spinel CuFeCr$_4$S$_8$ by r²SCAN => vibrational free energy (50 K) 45 meV/atom, vibrational free energy (100 K) 44 meV/atom, vibrational free energy (200 K) 32 meV/atom, vibrational free energy (298 K) 11 meV/atom, vibrational free energy (600 K) -93 meV/atom, vibrational free energy (1000 K) -290 meV/atom
SrZrO3/LaAl0.5Lu0.5O3 on LaAl0.5Lu0.5O3(001) by a dielectric-dependent hybrid + SOC (remark: this method failed a lab check: barrier for electrons) => electron barrier from the first layer into the second 1.226 eV
rhombohedral K$_2$Pr$_2$IrO$_7$ (R$\bar{3}$c, #167) by r²SCAN (remark: 4f levels left out) => energy above hull 0.0 meV/atom, density 6.14 g/cm³, net moment without 4f moments 0.00 μB per formula unit, formation energy with spin-orbit coupling -2.269 eV/atom
triclinic Mn$_3$Ti$_3$Sb$_2$O$_{16}$ (P1, #1) by r2SCAN+U => electron density of states mass 2.1 m_e, effective density of conduction states at 300 K 7.5e+19 per cm³, distance to the next conduction band of its spin 0.28 eV, distance to the conduction bottom of the other spin 0.76 eV, hole mass 4.3 m_e, hole density of states mass 4.4 m_e
Sr2GaSbO6 (Fm-3m), (111) surface, ending in half a plane of Ga over SrO3, from the bulk band edges by r²SCAN => surface ionization energy 5.06 eV
orthorhombic ordered Cd$_{0.25}$Zn$_{0.75}$Se (Amm2, #38), n-type carriers by r2SCAN + SOC => Seebeck coefficient at 900 K (doping 1e+18 per cm³) -374 μV/K, Seebeck coefficient at 900 K (doping 1e+19 per cm³) -189 μV/K, Seebeck coefficient at 900 K (doping 1e+20 per cm³) -65 μV/K
Fm-3m Th(110) on P-4m2 InGaSb2(112) [zincblende (110)] by r2SCAN+rVV10 => shortest distance across 2.90 Å, interface dipole -1.20 eV
monoclinic NiSi$_3$ (P2$_1$/m, #11) by r²SCAN => absorption of a small sphere in water (400 to 700 nm) 9.3 μm²/μm³, absorption of a small sphere in water (700 to 1350 nm) 4.3 μm²/μm³
beta-Ca$_3$N$_2$ by r2SCAN + SOC (remark: The undoped crystal's own electrons and holes change the coefficient by 10 μV/K or more up to 10¹⁸ per cm³ at 900 K, and the second set's often at heavier doping and lower temperature too. Those values hang on the gap, and on giving electrons and holes the same relaxation time. r2SCAN usually makes a gap too narrow. HSE06 gives these bands a gap of 1.72 eV) => undoped conductivity over relaxation time (a, 900 K) 0.0082 ×10¹⁸ per Ω m s, undoped conductivity over relaxation time (c, 900 K) 0.013 ×10¹⁸ per Ω m s
tetragonal InO (I4/mmm, #139), under biaxial strain of +2% in the (001) plane by r2SCANh => calculated smallest direct gap 1.324 eV
monoclinic Ca$_5$YbO$_6$ (C2/m, #12) by HSE => calculated least direct gap 1.42 eV, calculated band gap with spin-orbit coupling 0.85 eV, calculated least direct gap with spin-orbit coupling 0.85 eV
Sr2Sc2Se5 (Ima2) by r²SCAN => mean electron mass 0.50 electron masses
orthorhombic MgZnPdO$_4$ (Imma, #74) by r²SCAN => strongest Raman line 563 cm-1, strongest Raman line percent of area 45, strongest Raman line efficiency 2300 ×10⁻⁹ per cm per sr, total Raman efficiency 5200 ×10⁻⁹ per cm per sr, mean electronic permittivity 5.78
hexagonal Sc$_3$Ir$_2$CuAl$_3$ (P$\bar{6}$2m, #189) by r²SCAN => wavelength (dip in reflectance) 520 nm, reflectance (dip in reflectance) 52 %
tetragonal Si$_3$Ge(112) [diamond structure (110)]/orthorhombic GdAlO$_3$(001) by r2SCAN+rVV10 with HSE06 band edges (remark: 4f levels left out) => valence offset (film less substrate) 4.71 eV, conduction offset (film less substrate) -1.30 eV
orthorhombic Ra$_2$CuO$_3$ (Immm, #71) by r²SCAN => mean spins with what they induce (Cu) 0.48 μB